When GeHfO4 [I41md] is calculated with r2SCAN meta-GGA, the cell volume is 263.6 Å³ and the number of formula units Z is 4.
We ran PET-MAD-S 1.6 (machine-learned potential) on Li2AgAsSe4 [I-42m] and found that its cell volume (16 atoms) is 386.7 Å³.
We ran EAM (force field) on CuNi [P4/mmm] and found that its cell volume (Z = 3) is 68.22 Å³.
When cubic AlLaO3 [Pm-3m] is calculated with DFT (PBEsol), the cell volume is 53.61 Å³ and the number of atoms in the cell is 5.
We ran PET-OMat-S (machine-learned potential) on Ni6PSn2 [P-62m] and found that its cell volume is 120.3 Å³, its number of atoms in the cell is 9 and its volume per atom is 13.36 Å³.
We ran SevenNet-l3i5 (machine-learned potential) on the molybdenum iron boride MoFe2B4 [Immm] and found that its cell volume (14 atoms) is 116.5 Å³ and its volume per atom is 8.325 Å³.
When Cu2MnSiTe4 [Pmn21] is calculated with r2SCAN meta-GGA, the cell volume (16 atoms) is 436.5 Å³.
When NbSe2Te2W [P3m1] is calculated with rev-vdW-DF2, the cell volume is 146.8 Å³ and the number of atoms in the cell is 6.
When Ag2BrCl [Imma] is calculated with DFT (PBE), the cell volume is 752.1 Å³ and the number of formula units Z is 8.
When the manganese nitride Mn2N [P-31m] is calculated with HSE06 hybrid DFT (remark: doubtful), the cell volume is 121.1 Å³ and the number of formula units Z is 3.
We ran rev-vdW-DF2 on Ag2CuSn [Fm-3m] and found that its cell volume is 291.7 Å³, its number of formula units Z is 4 and its volume per atom is 18.23 Å³.
When the lanthanum indium scandium telluride LaInSc2Te2 [P4mm] is calculated with DFT (PBEsol), the cell volume is 159.9 Å³, the number of formula units Z is 1 and the volume per atom is 26.65 Å³.
When the aluminum tungsten oxide Al2WO6 [P-31m] is calculated with r2SCAN meta-GGA, the cell volume (Z = 1) is 83.91 Å³.
We ran HSE06 hybrid DFT on Ga2RuO6 [Pbcn] and found that its cell volume (Z = 4) is 359.3 Å³.
When hcp Pd [P63/mmc] is calculated with BLYP, the cell volume is 32.73 Å³ and the number of atoms in the cell is 2.
When the Pd-Pt-Hg-Bi compound Pd2Pt3Hg2Bi4 [R-3m] is calculated with r2SCAN meta-GGA, the cell volume (hexagonal axes, Z = 3) is 748.4 Å³ and the volume per atom is 22.68 Å³.